At the DFT (r2SCAN) level, SnPd (Fm-3m) shows a unit cell volume (8 atoms) of 165.6 Å³ and a volume per atom of 20.70 Å³.
According to PET-MAD-S 1.6+D3(BJ) (machine-learned potential), ordered Mg0.4Zn0.6Se0.8Te0.2 (Imm2) has a cell volume V of 497.5 Å³ and a number of atoms in the cell of 20.
At the r2SCAN+U level, alpha-NaFeO2 (R-3m) shows a cell volume (hexagonal axes, Z = 3) of 127.4 Å³ and a volume per atom of 10.62 Å³.
According to r2SCAN+U+rVV10, MnBe2I8 (C2/m) has a unit cell volume of 754.2 Å³ and a number of formula units Z of 2.
According to r2SCAN+rVV10, SbAsTe2Se (Pnma) has a unit-cell volume (20 atoms) of 600.0 Å³.
At the DFT (r2SCAN) level, InCa3O (Pm-3m) shows a unit cell volume of 115.0 Å³, a number of atoms in the cell of 5 and a volume per atom of 23.01 Å³.
At the DFT (r2SCAN) level, GeTiO4 (Pmmm) shows a unit-cell volume of 119.2 Å³, a number of atoms in the cell of 12 and a volume per atom of 9.929 Å³.
According to DFT (r2SCAN), SnSr2Se5 (P21212) has a volume of the unit cell (Z = 8) of 1768 Å³.
According to MACE-MPA-0 (machine-learned potential), Pb3SiO8 (Cmmm) has a unit-cell volume of 308.2 Å³ and a number of formula units Z of 2.
According to DFT (PBE), IrOs3Ce2 (P63/mmc) has a unit cell volume (Z = 2) of 222.1 Å³.
At the MACE-MPA-0+D3(BJ) (machine-learned potential) level, tetragonal perovskite TiPbO3 shows a volume of the conventional unit cell (5 atoms) of 67.32 Å³.
At the r2SCAN+U level, KPu4Cl12 (Im-3) shows a cell volume (Z = 2) of 1151 Å³.
At the DFT (PBEsol) level, BiAuCs2Br6 (P4/mmm) shows a unit cell volume (Z = 1) of 357.9 Å³.
According to revTPSS, Zr3Si2 (P4/mbm) has a unit cell volume of 183.6 Å³ and a number of formula units Z of 2.
At the hybrid DFT (HSE06) level, RhNb (P4/mmm) shows a volume of the unit cell (Z = 1) of 30.79 Å³.
At the SevenNet-0 (machine-learned potential) level, Ga6AsN5 (P31m) shows a cell volume V (12 atoms) of 161.7 Å³.
According to PET-OMat-S (machine-learned potential), PbSb2O6-type CaSb2O6 (P-31m) has a cell volume V (Z = 1) of 125.0 Å³.
At the DFT (r2SCAN) level, MoC2 (P321) shows a unit cell volume (63 atoms) of 559.4 Å³.
According to DFT-LDA, Cd2SnRb2Te4 (C2/m) has a unit-cell volume (18 atoms) of 604.9 Å³.
According to hybrid DFT (HSE06), Al2Cu2TeSeS2 (P1) has a conventional cell volume of 172.0 Å³ and a number of formula units Z of 1.
At the hybrid DFT (HSE06) level, MnNaCs2ClF5 (I4mm) shows a unit cell volume (Z = 2) of 402.9 Å³ and a volume per atom of 20.14 Å³.
According to r2SCAN+U, Rb3Fe5O9 (P-3m1) has a unit cell volume (Z = 1) of 222.9 Å³.
At the DFT (r2SCAN) level, Ni6HfGe4 (P-6m2) shows a cell volume of 142.6 Å³ and a number of formula units Z of 1.
At the r2SCAN+D3(BJ)-ATM level, Bi2NbCaO8 (Cmmm) shows a cell volume V (Z = 2) of 330.2 Å³ and a volume per atom of 13.76 Å³.
According to r2SCAN+D3(BJ), CaBa (R-3m) has a conventional cell volume (hexagonal axes) of 310.1 Å³, a number of formula units Z of 3 and a volume per atom of 51.69 Å³.
According to PBEsol+D3(BJ), delafossite InCuO2 (R-3m) has a unit cell volume (hexagonal axes, Z = 3) of 161.0 Å³.
According to DFT (r2SCAN), omega-Al7Cu2Rh has a volume of the conventional unit cell of 599.2 Å³ and a number of atoms in the cell of 40.
According to r2SCAN+U, NiSO4 (Cmcm) has a volume of the conventional unit cell of 257.0 Å³ and a number of atoms in the cell of 24.
At the DFT (PBEsol) level, Zr4AsC2S (P-6m2) shows a unit-cell volume of 124.1 Å³ and a number of formula units Z of 1.
According to DFT (PBEsol), V4NiCoSe8 (P-1) has a unit cell volume (14 atoms) of 227.0 Å³ and a volume per atom of 16.22 Å³.
At the DFT (r2SCAN) level, Fe2Y3S8 (R-3m) shows a volume of the unit cell (hexagonal axes) of 935.6 Å³ and a number of formula units Z of 3.
At the r2SCAN+rVV10 level, SnSiS3 (C2/c) shows a unit cell volume of 932.8 Å³ and a number of formula units Z of 8.